First-principles data

cadmium indium selenide (No. 121) | DFT (r2SCAN) | per-axis u_rms of Se at T = 0 K: 4.6 pm | per-axis u_rms of Se at T = 300 K: 11.7 pm | per-axis u_rms of Cd at T = 0 K: 4.7 pm | per-axis u_rms of Cd at T = 300 K: 13.6 pm | per-axis u_rms of In at T = 0 K: 4.2 pm | per-axis u_rms of In at T = 300 K: 11.8 pm
P42/mnm TaO2(100) on R-3c GaF3(0001) | r2SCAN+rVV10 (remark: this method failed a lab check: work of separation) | separation work: 2.60 J/m^2
TiAsH (No. 216) | HSE12 | lowest optical phonon frequency at Γ (imaginary shown as negative): -505.6 cm-1
η-TiNi3 | DFT (r2SCAN) | rms displacement of Ti along c at 298 K: 0.066 Å | √⟨u_⊥c²⟩ of Ti at 298 K: 0.064 Å | rms displacement of Ni along c at 298 K: 0.064 Å | √⟨u_⊥c²⟩ of Ni at 298 K: 0.064 Å
Ca5Ga6O14 (No. 36), silicon incorporated on the gallium sublattice (Si_Ga), site 8b at 0.14 0.15 0.74 | r2SCAN with HSE06 band edges (remark: further charges may be stable) | number of unpaired electrons (q = +1): 0.00 | number of unpaired electrons (q = 0): 1
Mg3VRh4 (No. 123) | DFT (r2SCAN) | Bader volume averaged over Mg sites: 5.1 Å³ | Bader volume averaged over V sites: 9.5 Å³ | Bader volume averaged over Rh sites: 22.6 Å³
Er2Te4O11 (No. 15) | hybrid DFT (HSE06) (remark: 4f levels left out) | computed energy band gap: 4.71 eV
I4/mmm In(101) on P3221 CaIr2P2(0001) | r2SCAN+rVV10 with HSE06 band edges (remark: this method failed a lab check: a barrier's change between two metals on one substrate) | Φ_Bn: 0.40 eV | Φ_Bp: 0.28 eV
I-42d CuBS2 (110)/C2/m Al2O3 (100) interface | r2SCAN+rVV10 | separation work: 0.30 J/m^2 | smallest cross-interface atomic separation: 2.85 Å | interface dipole potential: -0.29 eV
zincblende indium arsenide (No. 216), chlorine interstitial (Cl_i) | r2SCAN+rVV10 with HSE06 band edges | (+1/0) level relative to the valence band maximum: 0.42 eV | (+1/0) level's depth below the conduction band minimum: 0.00 eV
Ta0.222Mo0.778Si2 (P6222), random alloy | DFT (r2SCAN) | mixing enthalpy ΔH_mix: 12.6 meV per atom | Ω (regular solution model): 0.220 eV per shared site | ρ_calc: 6.99 g/cc | volume expansion relative to Vegard's rule: 0.0 %
La2CrSbO7 (No. 74) | r2SCAN+U | computed energy band gap: 1.94 eV
PtPdGe2 (Pmn21) | PBEsol+DMFT | maximum long-time d-shell magnetic moment in the paramagnetic phase: 0.017 Bohr magnetons | largest instantaneous d-electron local moment: 0.776 Bohr magnetons | quasiparticle mass enhancement factor m*/m_b: 1.009
InAsO3 (No. 160) | DFT (r2SCAN) | largest component of the Pockels tensor: 2.87 pm/V | maximum n³r: 18.0 pm/V | largest electro-optic n³r normalised to the permittivity along the field: 2.88 pm/V
AgMgBi (No. 216), at 3 GPa | PET-OMAD-S (machine-learned potential) | lowest optical phonon frequency at Γ (imaginary shown as negative): 129.0 cm-1
Pd5Ag6 (C2/m) | DFT (r2SCAN) | Bader volume averaged over Pd sites: 16.6 Å³ | Bader volume averaged over Ag sites: 16.8 Å³